compound; space group; case; functional; remark; result
K2UBr4F2; C2/m, no. 12; -; r2SCAN+U; -; "shortest U–F distance 2.08 Å; shortest U–Br distance 2.85 Å; shortest K–F distance 2.91 Å"
niobium fluoride Nb2F13; P-1, no. 2; -; r2SCAN+rVV10; -; E_f -2.63 eV per atom
intermetallic LaGa2Bi; P4/mmm, no. 123; -; r2SCAN+rVV10; -; "Vzz(La) -5.28 ×10²¹ V/m²; ηQ(La) 0.00; size of the La NMR quadrupolar coupling CQ 26.3 MHz; highest ν_NQR(La) 5.63 MHz; Vzz(Ga) -6.87 ×10²¹ V/m²; ηQ(Ga) 0.94"
calcium tin selenide CaSnSe2; P4/mmm, no. 123; -; PET-MAD-S 1.6 (machine-learned potential); -; E_f -1.36 eV per atom
Ba2AgAuSb2; Pc; -0.5% uniaxial strain along [100]; HISS; -; "calculated lowest direct band-gap energy E_dir 0.686 eV; energy relative to the unstrained structure 0.141 meV per atom; longitudinal stress in uniaxial tension (+) or compression (−) -0.287 GPa"
intermetallic Ag2Au; I4/mmm, no. 139; (001) plane strained biaxially by +1%; GGA-PBEsol; -; frequency of the lowest Γ-point optical mode (negative values denote imaginary frequencies) 88.02 cm⁻¹
zirconium nitride Zr6N5; R-3m, no. 166; -; linear response in r2SCAN; -; electron-phonon coupling parameter λel-ph 0.61
thallium copper selenide TlCuSe; P4/nmm, no. 129; -; r2SCAN+rVV10; without LO-TO splitting; highest Γ-point phonon frequency 169 cm⁻¹